Q: What does PBE0 give for interstitial H next to interstitial H in BN (space group F-43m)?
A: The transition level above valence band (+2/0) is 2.32 eV.

Task: estimate the r2SCAN with HSE06 band edges result for a fluorine substitutional on sulfur (F(S)) in orthorhombic AgCd₂GaS₄ (space group Pmn2₁, #31) (site 4b at 0.23 0.67 0.61).
Answer: transition level above valence band (+1/-1) 1.98 eV and transition level below conduction band (+1/-1) 0.24 eV

Q: What does DFT-HSE06 give for interstitial H in Ba4Ti3O10 (space group Fmm2)?
A: The transition level above valence band (+1/-1) is 3.27 eV and the transition level below conduction band (+1/-1) is 0.57 eV.

Q: What does DFT-HSE06 give for a copper vacancy (V(Cu)) in trigonal Sr₃Mg₂Cu₂As₄ (space group P3̄m1, #164)?
A: The transition level above valence band (0/-1) is 0.02 eV and the transition level below conduction band (0/-1) is 0.98 eV.

Task: estimate the r2SCAN+rVV10 with HSE06 band edges result for N on O's site in Ba2OSe (space group Pmn21) (remark: further charges may be stable).
Answer: transition level above valence band (0/-1) 1.34 eV and transition level below conduction band (0/-1) 1.56 eV

Task: estimate the r2SCAN with HSE06 band edges result for a lanthanum substitutional on strontium (La(Sr)) in rhombohedral Sr₇Zr(BO₃)₆ (space group R3̄, #148) (site 3a at 0 0 0) (remark: further charges may be stable).
Answer: transition level above valence band (+1/0) 4.33 eV and transition level below conduction band (+1/0) 1.53 eV

Q: What does r2SCAN with HSE06 band edges give for a beryllium substitutional on boron (Be(B)) in tetragonal PdB₂O₄ (space group I4̄2d, #122) (site 8d at 1.0 0.25 0.12) (remark: further charges may be stable)?
A: The transition level above valence band (0/-1) is 0.85 eV and the transition level below conduction band (0/-1) is 2.08 eV.

Q: What does DFT-HSE06 give for C on La's site in hexagonal La2O3 (space group P-3m1) (remark: a lower state of C_La(+2) may be missing; C_La can rearrange into a lower defect)?
A: The transition level above valence band (+2/+1) is 0.66 eV and the transition level below conduction band (+2/+1) is 4.64 eV.

Q: What does DD-RSH-CAM give for O vacancy in Ca9CdO10 (space group C2/m) (site 8j at 0.25 0.1 0.25) (remark: further charges may be stable)?
A: The transition level above valence band (+2/+1) is 3.15 eV, the transition level below conduction band (+2/+1) is 3.36 eV, the transition level above valence band (+1/0) is 3.96 eV and the transition level below conduction band (+1/0) is 2.54 eV.

Task: estimate the DD-RSH-CAM result for a fluorine substitutional on oxygen (F(O)) in monoclinic Sm(IO₃)₃ (space group P2₁/c, #14) (site 4e at 0.36 0.66 0.05) (remark: 4f levels left out).
Answer: transition level above valence band (+1/0) 3.39 eV, transition level below conduction band (+1/0) 3.07 eV, transition level above valence band (0/-1) 3.94 eV and transition level below conduction band (0/-1) 2.52 eV

Task: estimate the r2SCAN+rVV10 with HSE06 band edges result for a chlorine substitutional on sulfur (Cl(S)) in tetragonal AlPS₄ (space group P4̄2c, #112).
Answer: transition level above valence band (+1/0) 1.10 eV, transition level below conduction band (+1/0) 2.63 eV, transition level above valence band (0/-1) 2.01 eV and transition level below conduction band (0/-1) 1.71 eV

Task: estimate the r2SCAN with HSE06 band edges result for a Cu-on-Tb antisite defect in Tb3Cu3Sb4 (space group I-43d) (remark: further charges may be stable; 4f levels left out).
Answer: transition level above valence band (0/-1) 0.01 eV, transition level below conduction band (0/-1) 0.56 eV, transition level above valence band (-1/-2) 0.05 eV and transition level below conduction band (-1/-2) 0.52 eV

Task: estimate the r2SCAN+rVV10 with HSE06 band edges result for Te vacancy in Te4O9 (space group R-3) (site 18f at 0.02 0.28 0.58) (remark: further charges may be stable).
Answer: transition level above valence band (0/-2) 1.88 eV, transition level below conduction band (0/-2) 1.69 eV, transition level above valence band (-2/-4) 2.19 eV and transition level below conduction band (-2/-4) 1.38 eV

Task: estimate the DFT-HSE06 result for an arsenic–arsenic defect pair (As(Ge)–As(Ge)) in rutile GeO₂ (space group P4₂/mnm, #136).
Answer: transition level above valence band (+2/0) 3.12 eV and transition level below conduction band (+2/0) 0.62 eV

Q: What does DD-RSH-CAM give for an antimony substitutional on germanium (Sb(Ge)) in monoclinic CdGeAsP (space group Cc, #9)?
A: The transition level above valence band (+1/0) is 1.08 eV and the transition level below conduction band (+1/0) is 0.00 eV.

Task: estimate the DFT-HSE06 result for a calcium vacancy (V(Ca)) in rhombohedral CaSi(BO₃)₂ (space group R3̄, #148).
Answer: transition level above valence band (0/-2) 1.68 eV and transition level below conduction band (0/-2) 6.17 eV

Task: estimate the DFT-HSE06 result for a hydrogen interstitial (Hᵢ) in rhombohedral MgAl₂TiO₆ (space group R3, #146).
Answer: transition level above valence band (+1/-1) 4.28 eV and transition level below conduction band (+1/-1) 0.96 eV

Q: What does DFT-HSE06 give for a germanium antisite on the zinc site (Ge(Zn)) in wurtzite-stannite Cu₂ZnGeS₄ (remark: further charges may be stable)?
A: The transition level above valence band (+2/+1) is 0.30 eV, the transition level below conduction band (+2/+1) is 1.47 eV, the transition level above valence band (+1/0) is 0.36 eV and the transition level below conduction band (+1/0) is 1.41 eV.

Task: estimate the DFT-HSE06 result for F on S's site in Rb2GeS3 (space group C2/m) (site 4i at 0.39 0 0.59).
Answer: transition level above valence band (+1/-1) 2.33 eV and transition level below conduction band (+1/-1) 1.06 eV

Task: estimate the DFT-HSE06 result for an aluminum substitutional on beryllium (Al(Be)) in tetragonal Ag₂BeSiS₄ (space group I4̄, #82).
Answer: transition level above valence band (+1/-1) 3.08 eV and transition level below conduction band (+1/-1) 0.31 eV

Q: What does r2SCAN+rVV10 with HSE06 band edges give for an aluminum antisite on the zinc site (Al(Zn)) in tetragonal ZnAl₂Te₄ (space group I4̄, #82)?
A: The transition level above valence band (+1/-1) is 2.13 eV and the transition level below conduction band (+1/-1) is 0.31 eV.

Q: What does r2SCAN with HSE06 band edges give for a cesium vacancy (V(Cs)) in orthorhombic Cs(NH₃)NH₂ (space group Pnma, #62) (remark: further charges may be stable)?
A: The transition level above valence band (0/-1) is 1.65 eV and the transition level below conduction band (0/-1) is 2.28 eV.

Q: What does DFT-HSE06 give for an antimony substitutional on germanium (Sb(Ge)) in tetragonal AgGaGeS₄ (space group I4̄, #82)?
A: The transition level above valence band (+1/0) is 1.59 eV, the transition level below conduction band (+1/0) is 1.48 eV, the transition level above valence band (0/-1) is 1.73 eV and the transition level below conduction band (0/-1) is 1.34 eV.

Q: What does r2SCAN with HSE06 band edges give for an oxygen substitutional on nitrogen (O(N)) in orthorhombic BeGeN₂ (space group Pna2₁, #33) (site 4a at 0.07 0.12 0.37)?
A: The transition level above valence band (+1/-1) is 3.61 eV and the transition level below conduction band (+1/-1) is 1.42 eV.

Task: estimate the DFT-r2SCAN result for a tin substitutional on gallium (Sn(Ga)) in a-Ga₄₀O₆₀ (mean over sites) (remark: the same calculation in HSE06 failed its lab check; a learned potential made the glass).
Answer: transition level above valence band (+1/0) 2.83 eV, transition level above valence band (0/-1) 2.23 eV and transition level above valence band (+1/-1) 2.61 eV

Task: estimate the DFT-HSE06 result for a hydrogen interstitial (Hᵢ) in rhombohedral Mg₃V₂O₈ (space group R3̄m, #166).
Answer: transition level above valence band (+1/0) 2.71 eV and transition level below conduction band (+1/0) 2.26 eV

Q: What does DFT-HSE06 give for a rubidium vacancy (V(Rb)) in rhombohedral RbDyS₂ (space group R3̄m, #166) (remark: further charges may be stable; 4f levels left out)?
A: The transition level above valence band (+1/-1) is 0.50 eV and the transition level below conduction band (+1/-1) is 2.69 eV.

Task: estimate the r2SCAN with HSE06 band edges result for a manganese substitutional on aluminum (Mn(Al)) in monoclinic CaAl₂SiO₆ (space group Cc, #9) (site 4a at 0.3 0.4 0.97) (remark: further charges may be stable).
Answer: transition level above valence band (+2/+1) 1.45 eV, transition level below conduction band (+2/+1) 5.19 eV, transition level above valence band (-1/-2) 6.16 eV and transition level below conduction band (-1/-2) 0.48 eV

Task: estimate the r2SCAN+rVV10 with HSE06 band edges result for an arsenic antisite on the indium site (As(In)) in orthorhombic ordered InAs₀.₇₅P₀.₂₅ (space group Pmm2, #25) (site 1a at 0 0 0) (remark: further charges may be stable).
Answer: transition level above valence band (+2/+1) 0.34 eV and transition level below conduction band (+2/+1) 0.30 eV

Q: What does DD-RSH-CAM give for a niobium substitutional on molybdenum (Nb(Mo)) in tetragonal In₂MoO₆ (space group P4₂/mnm, #136)?
A: The transition level above valence band (+1/0) is 1.02 eV, the transition level below conduction band (+1/0) is 2.09 eV, the transition level above valence band (0/-1) is 1.65 eV and the transition level below conduction band (0/-1) is 1.46 eV.

Q: What does DFT-r2SCAN give for an oxygen–vacancy defect pair (O(As)–V(As)) in GaAs (remark: the host may rearrange around O_As–v_As(+2); the host may rearrange around O_As–v_As(0); O_As–v_As can rearrange into a lower defect)?
A: The transition level above valence band (+2/0) is 0.18 eV.

Task: estimate the DFT-HSE06 result for a lead substitutional on bismuth (Pb(Bi)) in orthorhombic Bi₂Al₄O₉ (space group Pbam, #55).
Answer: transition level above valence band (+1/0) 0.62 eV, transition level below conduction band (+1/0) 3.47 eV, transition level above valence band (0/-1) 1.08 eV and transition level below conduction band (0/-1) 3.02 eV